Calculated properties

Compound & Symmetry & Method & Net moment per formula unit [μB] \\
\hline
RbCu2NbSe2S2 & Ama2, no. 40 & DFT-HSE06 & 0.00 \\
Ti5VC3 & C2/m, no. 12 & DFT-r2SCAN & 0.00 \\